1. orthorhombic Nb4Mo3Re [Pmmm]: DFT (r2SCAN) interband imaginary permittivity ε″ at 0.5 eV 45, interband imaginary permittivity ε″ at 0.75 eV 34, interband imaginary permittivity ε″ at 1 eV 32, interband imaginary permittivity ε″ at 1.25 eV 34, interband imaginary permittivity ε″ at 1.5 eV 28, interband imaginary permittivity ε″ at 2 eV 20
2. Sr2Au4AlSn3 [P-4m2]: DFT (r2SCAN) resistivity–mean free path product along the worst axis 18.5 ×10⁻¹⁶ Ω m²
3. tetragonal K2CaYbSb2 [P-4m2]: r2SCAN+rVV10 K 3p orbital occupancy per atom 6.0, potassium 3p band centre (filled states only, valence band top at zero) -15.90 eV, Yb 5d orbital occupancy per atom 1.6, Yb 4f orbital occupancy per atom 13.9, ytterbium 4f band centre (filled states only, valence band top at zero) -0.04 eV, Sb 5s orbital occupancy per atom 1.6
4. alpha-GeSe [Pnma], (001) face: r2SCAN+rVV10 surface formation energy 0.35 J m⁻²
5. Zr6CoGa2 [P-62m]: DFT (r2SCAN) saturation magnetization 0.083 T, spin polarization at E_F -10 %
6. orthorhombic RbBeCrTe3 [Cmcm]: r2SCAN+rVV10 mean Rb Bader volume 28.4 Å3, mean Be Bader volume 3.1 Å3, mean Cr Bader volume 12.4 Å3, mean Te Bader volume 42.6 Å3
7. orthorhombic PdO2 [Pnnm]: hybrid DFT (HSE06) ε_∞ 12.0, optical refractive index 3.46, birefringence 0.221, sub-gap reflectivity R 0.304, electronic dipole polarizability 5.88 Å³ per formula unit
8. I4/mmm Ca4Bi2O(001) on F-43m GaN(110): r2SCAN+rVV10 with HSE06 band edges barrier height for holes going from Ca4Bi2O to GaN 2.69 eV, barrier height for electrons going from GaN to Ca4Bi2O 0.61 eV